Simulation summary

| Crystal | Space group | System | Method | Remark | Density of states within about 0.2 eV of the Fermi level [states/eV per atom] |
|---|---|---|---|---|---|
| MoAu3Zn2 | P4/mmm | - | LAK | - | 0.408 |
| Mg3HgAg2 | P4/mmm | - | M06-SX | - | 0.239 |
| Cu4AuLi5 | Cmmm, #65 | - | revTPSS | - | 0.303 |
| CoZrGe(1 0 0) surface | P4/nmm, #129 | slab thickness = 9.5 Å | DFT (PBEsol) | - | 0.707 |
| NiTaSi(10-10) surface | P-62m, #189 | slab thickness = 5.3 Å | BEEF-vdW | - | 0.945 |
| In2Ga7 | P-31m | - | DFT (r2SCAN) | doubtful | 0.313 |
| InScLu | P4/nmm, #129 | - | HISS | - | 0.630 |
| Zr2SSe2Te | P3m1, #156 | - | vdW-DF-cx | - | 0.213 |